Calculated properties

Within DFT (r2SCAN), YAg5Al7 (C2, no. 5) is found to have a density of states within about 0.4 eV of the Fermi level of 0.240 states/eV per atom.
Within DFT (r2SCAN), ScRu2Ge2 (I4/mmm) is found to have a density of states within about 0.4 eV of the Fermi level of 0.515 states/eV per atom.
SrMoO3 (Imma) (+1.6% biaxial strain in the (001) plane, other dimensions held) was studied in hybrid DFT (HSE06), where its density of states within about 0.4 eV of the Fermi level equals 0.319 states/eV per atom, its energy relative to the unstrained cell equals 8.729 meV/atom and its mean in-plane stress, positive in tension equals 6.841 GPa.
Hf2Co3Al (P63/mmc, no. 194) was studied in SG4, where its density of states within about 0.4 eV of the Fermi level equals 0.898 states/eV per atom.
Cl_O (site 3 of 3) in Ag9Ge2O8I (C2/m, no. 12) (on 1 of 16 sublattice sites) was studied in MS-B86bl, where its density of states within about 0.4 eV of the Fermi level equals 0.063 states/eV per atom.
Within DFT (PBEsol), Sn6Cd2TeSe7 (I4/mmm, no. 139) is found to have a density of states within about 0.4 eV of the Fermi level of 0.185 states/eV per atom.
Within DFT (r2SCAN), Sb substituting for P in NiAs-type AlP (P63/mmc) (1 in 18) is found to have a density of states within about 0.4 eV of the Fermi level of 0.168 states/eV per atom.
Within DFT-LDA, La2ScRh4P3 (P-4m2, no. 115) is found to have a density of states within about 0.4 eV of the Fermi level of 0.596 states/eV per atom.
Neutral Ca_i in Ca2Pt4Ga3Al (P-4m2, no. 115) (30-atom supercell) was studied in hybrid DFT (HSE06), where its density of states within about 0.4 eV of the Fermi level equals 0.316 states/eV per atom.
Within EV93, a neutral Co vacancy (site 2 of 2) in MgCo (Fd-3m) (24-atom cell) is found to have a density of states within about 0.4 eV of the Fermi level of 0.875 states/eV per atom, a spin polarisation near the Fermi level of -49.87 %, a net spin moment of the cell of 15.54 μB and a largest spin moment on one atom of 1.685 μB.
Within DFT (r2SCAN), Y3InN2 (P63/mmc) is found to have a density of states within about 0.4 eV of the Fermi level of 0.339 states/eV per atom.
Y4Au4SiGe3 (Cm, no. 8) (biaxially strained by +2.4% in the (010) plane) was studied in vdW-DF3-opt1, where its density of states within about 0.4 eV of the Fermi level equals 0.429 states/eV per atom.
As measured, Fe (Im-3m) has an ordered moment of 2.18 μB (for Fe, net of 3d and 4s parts, neutron diffraction). α-Fe (magnetic configuration: parallel) was studied in DFT (PBEsol), where its density of states within about 0.4 eV of the Fermi level equals 0.942 states/eV per atom, its spin polarisation near the Fermi level equals 36.23 % and its largest spin moment on one atom equals 2.107 μB.
Within MS-B86bl, a vanadium atom occupying a Mo lattice site in MoAl5 (P6322, no. 182) (on 1 of 6 sublattice sites) is found to have a density of states within about 0.4 eV of the Fermi level of 0.218 states/eV per atom.
Within DFT (PBEsol), neutral Si_i in LaRhPdSi2 (I-4m2, no. 119) (25-atom supercell) is found to have a density of states within about 0.4 eV of the Fermi level of 0.553 states/eV per atom.
Within mBEEF, Sr7Au3 (P63mc, no. 186) is found to have a density of states within about 0.4 eV of the Fermi level of 0.780 states/eV per atom.
Within DFT (r2SCAN), MgCdGe4 (P2/m) is found to have a density of states within about 0.4 eV of the Fermi level of 0.225 states/eV per atom, a highest zone-centre vibration of the computed cell of 269.1 cm⁻¹ and an energy of mixing from MgGe2 and CdGe2 in the R-3m structure of 9.825 meV/atom.
MnPd3Ni12 (P4/mmm, no. 123) was studied in optB88-vdW, where its density of states within about 0.4 eV of the Fermi level equals 1.440 states/eV per atom, its spin polarisation near the Fermi level equals -44.79 % and its largest spin moment on one atom equals 3.250 μB.
Within EV93, Be_Pt in fluorite-type PtSn2 (on 1 of 8 sublattice sites) is found to have a density of states within about 0.4 eV of the Fermi level of 0.346 states/eV per atom.
Within optB88-vdW, neutral Ag_Se in Pd2AgSe4 (Fd-3m, no. 227) (56-atom supercell) is found to have a density of states within about 0.4 eV of the Fermi level of 0.495 states/eV per atom.
Pt3Ag2 (P1, no. 1) was studied in HSE12, where its density of states within about 0.4 eV of the Fermi level equals 0.496 states/eV per atom.
Within DFT (PBEsol), Mg substituting for Sc in Sc2C (P-3m1) (1 in 18) is found to have a density of states within about 0.4 eV of the Fermi level of 0.764 states/eV per atom.
A neutral Te interstitial in Zr3TaSe7Te (Cm) (36-atom cell) was studied in rVV10, where its density of states within about 0.4 eV of the Fermi level equals 0.313 states/eV per atom.
Within DFT (r2SCAN), neutral v_F (6-fold site) in RbCuF3 (P4/mbm, no. 127) (30-atom supercell) is found to have a density of states within about 0.4 eV of the Fermi level of 0.318 states/eV per atom.
Within hybrid DFT (HSE06), SrPdSb (Cmcm, no. 63) (remark: doubtful) is found to have a density of states within about 0.4 eV of the Fermi level of 0.468 states/eV per atom.
Neutral v_Zn in SrZn4Si3 (P4/mmm, no. 123) (32-atom supercell) was studied in r2SCAN+SOC, where its density of states within about 0.4 eV of the Fermi level equals 0.232 states/eV per atom.
BaEu3Ti4O10 (I4/mmm, no. 139) was studied in hybrid DFT (HSE06), where its density of states within about 0.4 eV of the Fermi level equals 0.195 states/eV per atom, its spin polarisation near the Fermi level equals 36.47 % and its largest spin moment on one atom equals 6.885 μB.
Neutral Ni_Ir in YScIrNi (F-43m, no. 216) (32-atom supercell) was studied in HSE12s, where its density of states within about 0.4 eV of the Fermi level equals 0.470 states/eV per atom.
ZrTi5Zn2In4 (I4mm, no. 107) was studied in DFT (r2SCAN), where its density of states within about 0.4 eV of the Fermi level equals 0.828 states/eV per atom, its highest zone-centre vibration of the computed cell equals 264.0 cm⁻¹ and its energy of mixing from Zr3ZnIn2 and Ti3ZnIn2 in the P4/mmm structure equals 6.102 meV/atom.
Hf5AgSn3 (P63/mcm, no. 193) was studied in DFT (r2SCAN), where its density of states within about 0.4 eV of the Fermi level equals 0.636 states/eV per atom.
RuPtO4 (Cmmm, no. 65) was studied in DFT (r2SCAN), where its density of states within about 0.4 eV of the Fermi level equals 0.386 states/eV per atom, its spin polarisation near the Fermi level equals 20.72 %, its highest zone-centre vibration of the computed cell equals 738.2 cm⁻¹ and its largest spin moment on one atom equals 0.719 μB.
HfZrV4 (Cm, no. 8) was studied in AM05, where its density of states within about 0.4 eV of the Fermi level equals 1.669 states/eV per atom.